| formula | space group | method | remark | magnetic moment per formula unit [μB] |
|---|---|---|---|---|
| CrFePt2 | P4/mmm | DFT (r2SCAN) | - | 0.01 |
| tetrataenite (NiFe) | - | DFT (PBEsol) | - | 3.20 |
| monoclinic BaCaH$_4$ | P2$_1$/m | DFT (r2SCAN) | - | 0.00 |
| monoclinic BaVAs$_2$O$_8$ | P2$_1$/c | r²SCAN+U | - | 0.00 |
| cubic Ti$_3$SnO | Pm-3m | DFT (r2SCAN) | - | 3.4 |
| tetragonal Mn$_3$Ir | I4/mmm | optB88-vdW | other calculations of this phase find no net moment | 1.21 |
| beta-arsenic tritelluride | R-3m | r²SCAN+D4 | - | 0.00 |
| Tl2Ag5F12 | P-1 | DFT (r2SCAN) | - | 0.00 |
| tetragonal Be$_4$NpN$_4$ | I4/m | DFT (r2SCAN) | - | 3.00 |
| LiMn3F7 | C2/c | PBE+U | - | 0.00 |
| C14 ScMn$_2$ | - | SCAN | - | 0.11 |
| rhombohedral Ce$_2$ThB$_6$C$_3$ | R-3m | DFT (r2SCAN) | - | 0.00 |
| rhombohedral Mg$_2$Zn$_3$Se$_5$ | R3m | DFT (PBE) | - | 0.00 |
| Y2MoO6 | C2 | r²SCAN+U | - | 0.00 |
| orthorhombic WBAs | Cmcm | DFT (r2SCAN) | - | 0.00 |
| VB2O4 | Pbcn | r²SCAN+U | - | 0.00 |
| hexagonal RbBi$_2$ | P6$_3$/mmc | DFT (PBE) | - | 0.00 |
| D03 Fe$_3$Ga | - | DFT (PBE) | - | 6.13 |
| W2MoSe6 | P-62m | r²SCAN+D4 | - | 0.00 |
| ScMnFe3Co | R3m | DFT (PBEsol) | another spin order may be lower | 9.98 |
| trigonal Mg$_3$Zn$_3$Mn$_2$Mo$_7$ON$_{14}$ | P3m1 | DFT (r2SCAN) | - | 0.00 |
| tetragonal SrGdF$_5$ | P4/mmm | hybrid DFT (HSE06) | another spin order may be lower | 7.0 |
| trigonal ZrCrCN | P3m1 | DFT (PBEsol) | another spin order may be lower | 1.62 |
| monoclinic MgCd$_2$NpO$_6$ | P2$_1$/c | DFT (r2SCAN) | - | 1.0 |
| BaCu2SnSe4 | P3121 | r²SCAN+rVV10 | - | 0.00 |
| rhombohedral Mg$_{13}$GeO$_{12}$ | R-3m | DFT (PBEsol) | - | 0.00 |
| tetragonal Mn$_3$IrBe | P4mm | DFT (r2SCAN) | - | 0.00 |
| trigonal Rh$_6$SiAsP | P3m1 | DFT (r2SCAN) | - | 0.00 |
| cubic Rh$_2$BeSi | Fm-3m | DFT (r2SCAN) | - | 0.00 |
| β-hafnium nitride bromide | - | DFT (r2SCAN) | - | 0.00 |
| monoclinic NbMoO$_4$ | P2$_1$/c | DFT (PBE) | another spin order may be lower | 2.93 |
| hexagonal KMo$_3$As$_3$ | P6$_3$/m | r²SCAN+rVV10 | - | 0.00 |